DFT results

r2SCAN gives Rh$_{2}$PdTe$_{4}$ (C2/m) a ratio of absorption cross-section to particle volume for a small sphere suspended in water at wavelengths of 400 to 700 nm of 20 μm²/μm³ and a ratio of absorption cross-section to particle volume for a small sphere suspended in water at wavelengths of 700 to 1350 nm of 4.9 μm²/μm³.
r2SCAN+rVV10 gives La2YBi3 (I4/mmm) a ratio of absorption cross-section to particle volume for a small sphere suspended in water at wavelengths of 400 to 700 nm of 11 μm²/μm³ and a ratio of absorption cross-section to particle volume for a small sphere suspended in water at wavelengths of 700 to 1350 nm of 4.4 μm²/μm³.
r2SCAN predicts that Tl$_{3}$CdK$_{2}$ (Cm) has a ratio of absorption cross-section to particle volume for a small sphere suspended in water at wavelengths of 400 to 700 nm of 16 μm²/μm³ and a ratio of absorption cross-section to particle volume for a small sphere suspended in water at wavelengths of 700 to 1350 nm of 7.0 μm²/μm³.
r2SCAN gives GaFeV$_{4}$C$_{2}$ (P-6m2) a ratio of absorption cross-section to particle volume for a small sphere suspended in water at wavelengths of 400 to 700 nm of 12 μm²/μm³ and a ratio of absorption cross-section to particle volume for a small sphere suspended in water at wavelengths of 700 to 1350 nm of 3.5 μm²/μm³.